r2SCAN gives NbPd4In (#12) a 46 component of the elastic stiffness tensor in Voigt notation of -18.2 GPa.